Calculated properties

crystal & space group & case & functional & remark & result \\
\hline
Ba(OH)Cl & Pnma & - & r2SCAN & - & vibrational entropy (50 K) 14.8 J/(mol K); vibrational entropy (100 K) 41.6 J/(mol K); vibrational entropy (200 K) 83.6 J/(mol K); vibrational entropy (298 K) 112.8 J/(mol K); vibrational entropy (600 K) 171.2 J/(mol K); vibrational entropy (1000 K) 216.4 J/(mol K) \\
Pt8Ni(001) surface & I4/mmm & film 5.8 angstroms in thickness & PBEsol+DMFT & - & electronic heat capacity coefficient γ 48.258 mJ/(mol K²) \\
Fe4Al3Ge & P4/mmm & - & PBEsol+DMFT & - & electronic heat capacity coefficient γ 37.072 mJ/(mol K²) \\
Ni2AgAl3 & P3m1 & - & PBEsol+DMFT & - & electronic heat capacity coefficient γ 7.794 mJ/(mol K²) \\
MnScInS4 & Imma & - & r2SCAN & - & vibrational entropy (50 K) 21.0 J/(mol K); vibrational entropy (100 K) 67.2 J/(mol K); vibrational entropy (200 K) 151.9 J/(mol K); vibrational entropy (298 K) 212.8 J/(mol K); vibrational entropy (600 K) 329.0 J/(mol K); vibrational entropy (1000 K) 417.2 J/(mol K) \\
ordered InP0.8As0.2 & I-4m2 & - & PET-OMAD-S (machine-learned potential) & - & lowest optical phonon at the zone centre (negative if imaginary) 48.15 cm⁻¹; mean linear thermal expansion coefficient at 300 K 3.328 10⁻⁶/K; mean Grüneisen parameter at 300 K 0.429; heat capacity at constant pressure at 300 K 45.80 J/(mol K); entropy at 298.15 K 68.56 J/(mol K) \\
Pu2Au3Al4Si2 & Cmmm & - & r2SCAN & - & energy above hull 0.0 meV/atom; cohesive energy 4.31 eV/atom; states at Fermi level 0.71 per eV per atom; unenhanced Sommerfeld coefficient 18.3 mJ/(mol K²); density 9.69 g/cm³; formation energy with spin-orbit coupling -0.658 eV/atom \\
Ge3O4 & Pbam & - & r2SCAN & - & vibrational entropy (50 K) 9.1 J/(mol K); vibrational entropy (100 K) 35.0 J/(mol K); vibrational entropy (200 K) 91.0 J/(mol K); vibrational entropy (298 K) 139.3 J/(mol K); vibrational entropy (600 K) 245.7 J/(mol K); vibrational entropy (1000 K) 331.1 J/(mol K) \\
amorphous Co70Hf16B14 & - & - & r2SCAN & a learned potential made the glass & vibrational entropy at 300 K 3.50 k_B per atom; zero-point energy 42.1 meV/atom \\
Na2TeO4 & Pbcn & - & r2SCAN & - & vibrational entropy (50 K) 9.8 J/(mol K); vibrational entropy (100 K) 37.1 J/(mol K); vibrational entropy (200 K) 95.2 J/(mol K); vibrational entropy (298 K) 143.5 J/(mol K); vibrational entropy (600 K) 249.2 J/(mol K); vibrational entropy (1000 K) 333.9 J/(mol K) \\
CdAlSbSe & R3m & - & r2SCAN & - & entropy at 298.15 K 148.64 J/(mol K) \\
SrGeN2 & I-42d & - & PBEsol & - & lowest optical phonon at the zone centre (negative if imaginary) 129.4 cm⁻¹; mean electronic relative permittivity 5.796; mean linear thermal expansion coefficient at 300 K 9.142 10⁻⁶/K; mean Grüneisen parameter at 300 K 1.286; heat capacity at constant pressure at 300 K 78.12 J/(mol K); entropy at 298.15 K 88.00 J/(mol K) \\